Computed values

amorphous Si40Te60
functional: r2SCAN+rVV10
remark: a learned potential made the glass
harmonic vibrational heat capacity per unit mass at 500 K: 0.274 J/(g K)
harmonic vibrational heat capacity per unit mass at 600 K: 0.277 J/(g K)

glassy 63ZrO2-37HfO2 (mol%)
functional: r2SCAN+rVV10
remark: a learned potential made the glass
harmonic vibrational heat capacity per unit mass at 500 K: 0.430 J/(g K)
harmonic vibrational heat capacity per unit mass at 600 K: 0.445 J/(g K)

amorphous Si10Te90 oxide
functional: r2SCAN+rVV10
remark: a learned potential made the glass
harmonic vibrational heat capacity per unit mass at 100 K: 0.187 J/(g K)
harmonic vibrational heat capacity per unit mass at 150 K: 0.260 J/(g K)
harmonic vibrational heat capacity per unit mass at 200 K: 0.314 J/(g K)
harmonic vibrational heat capacity per unit mass at 250 K: 0.354 J/(g K)
harmonic vibrational heat capacity per unit mass at 300 K: 0.384 J/(g K)
harmonic vibrational heat capacity per unit mass at 400 K: 0.423 J/(g K)

glassy Si0.72Y0.28O1.594N0.177
functional: r2SCAN+rVV10
remark: a learned potential made the glass
harmonic vibrational heat capacity per unit mass at 500 K: 0.769 J/(g K)
harmonic vibrational heat capacity per unit mass at 600 K: 0.813 J/(g K)

glassy 42ZrO2-32HfO2-26SiO2 (mol%)
functional: r2SCAN+rVV10
remark: a learned potential made the glass
harmonic vibrational heat capacity per unit mass at 500 K: 0.480 J/(g K)
harmonic vibrational heat capacity per unit mass at 600 K: 0.500 J/(g K)

glassy Ge18Ga5Te77
functional: r2SCAN+rVV10
remark: a learned potential made the glass
harmonic vibrational heat capacity per unit mass at 100 K: 0.175 J/(g K)
harmonic vibrational heat capacity per unit mass at 150 K: 0.195 J/(g K)
harmonic vibrational heat capacity per unit mass at 200 K: 0.204 J/(g K)
harmonic vibrational heat capacity per unit mass at 250 K: 0.209 J/(g K)
harmonic vibrational heat capacity per unit mass at 300 K: 0.211 J/(g K)
harmonic vibrational heat capacity per unit mass at 400 K: 0.214 J/(g K)

amorphous Sn40Ga36Al24 oxide
functional: r2SCAN+rVV10
remark: a learned potential made the glass
harmonic vibrational heat capacity per unit mass at 500 K: 0.555 J/(g K)
harmonic vibrational heat capacity per unit mass at 600 K: 0.576 J/(g K)

glassy 59.6SiO2-34CaO-6.4Y2O3 (mol%)
functional: r2SCAN+rVV10
remark: a learned potential made the glass
harmonic vibrational heat capacity per unit mass at 100 K: 0.267 J/(g K)
harmonic vibrational heat capacity per unit mass at 150 K: 0.408 J/(g K)
harmonic vibrational heat capacity per unit mass at 200 K: 0.518 J/(g K)
harmonic vibrational heat capacity per unit mass at 250 K: 0.604 J/(g K)
harmonic vibrational heat capacity per unit mass at 300 K: 0.673 J/(g K)
harmonic vibrational heat capacity per unit mass at 400 K: 0.773 J/(g K)

glassy 95.8HfO2-4.2Nb2O5 (mol%)
functional: r2SCAN+rVV10
remark: a learned potential made the glass
harmonic vibrational heat capacity per unit mass at 500 K: 0.331 J/(g K)
harmonic vibrational heat capacity per unit mass at 600 K: 0.342 J/(g K)

glassy Ge14Te78Se8
functional: r2SCAN+rVV10
remark: a learned potential made the glass
harmonic vibrational heat capacity per unit mass at 500 K: 0.213 J/(g K)
harmonic vibrational heat capacity per unit mass at 600 K: 0.213 J/(g K)

glassy 44.9Ta2O5-24.6HfO2-15.9GeO2-14.5SiO2 (mol%)
functional: r2SCAN+rVV10
remark: a learned potential made the glass
harmonic vibrational heat capacity per unit mass at 500 K: 0.377 J/(g K)
harmonic vibrational heat capacity per unit mass at 600 K: 0.392 J/(g K)

amorphous Al79Ba21 oxide
functional: r2SCAN+rVV10
remark: a learned potential made the glass
harmonic vibrational heat capacity per unit mass at 100 K: 0.216 J/(g K)
harmonic vibrational heat capacity per unit mass at 150 K: 0.328 J/(g K)
harmonic vibrational heat capacity per unit mass at 200 K: 0.423 J/(g K)
harmonic vibrational heat capacity per unit mass at 250 K: 0.501 J/(g K)
harmonic vibrational heat capacity per unit mass at 300 K: 0.562 J/(g K)
harmonic vibrational heat capacity per unit mass at 400 K: 0.647 J/(g K)

glassy Sb27Ge19Se54
functional: r2SCAN+rVV10
remark: a learned potential made the glass
harmonic vibrational heat capacity per unit mass at 100 K: 0.206 J/(g K)
harmonic vibrational heat capacity per unit mass at 150 K: 0.240 J/(g K)
harmonic vibrational heat capacity per unit mass at 200 K: 0.255 J/(g K)
harmonic vibrational heat capacity per unit mass at 250 K: 0.263 J/(g K)
harmonic vibrational heat capacity per unit mass at 300 K: 0.268 J/(g K)
harmonic vibrational heat capacity per unit mass at 400 K: 0.273 J/(g K)

amorphous Ge25Sb16Se59
functional: r2SCAN+rVV10
remark: a learned potential made the glass
harmonic vibrational heat capacity per unit mass at 100 K: 0.211 J/(g K)
harmonic vibrational heat capacity per unit mass at 150 K: 0.249 J/(g K)
harmonic vibrational heat capacity per unit mass at 200 K: 0.267 J/(g K)
harmonic vibrational heat capacity per unit mass at 250 K: 0.277 J/(g K)
harmonic vibrational heat capacity per unit mass at 300 K: 0.282 J/(g K)
harmonic vibrational heat capacity per unit mass at 400 K: 0.288 J/(g K)

glassy Si62N38 (2.332 g/cm3)
functional: r2SCAN+rVV10
remark: a learned potential made the glass
harmonic vibrational heat capacity per unit mass at 500 K: 0.919 J/(g K)
harmonic vibrational heat capacity per unit mass at 600 K: 0.966 J/(g K)

glassy 39.1Al2O3-37.7HfO2-17.4SiO2-5.8Y2O3 (mol%)
functional: r2SCAN+rVV10
remark: a learned potential made the glass
harmonic vibrational heat capacity per unit mass at 500 K: 0.578 J/(g K)
harmonic vibrational heat capacity per unit mass at 600 K: 0.605 J/(g K)